## monoclinic Sr2Pd2Au2SiGe3 in #5
GAM results
formation energy from the elements: -0.34 eV per atom